Computed values

Q: What does DFT (r2SCAN) give for La2TiIr4Ga3 [P-4m2]?
A: The unscreened plasma energy of free electrons is 2.67 eV, the least unscreened plasma energy over polarisations is 1.97 eV, the lowest plasmon is 13.99 eV, the sunlight absorbed by an opaque piece is 46 %, the daylight through a 10 nm film is 22 % and the width of hyperbolic range is 0.00 eV.

Task: estimate the r2SCAN with the coupling to phonons result for La6MgIn [Fm-3m] (spin-orbit: if heavy).
Answer: Sommerfeld coefficient γ in r2SCAN, with any correction for spin-orbit coupling 61.07 mJ/(mol K²)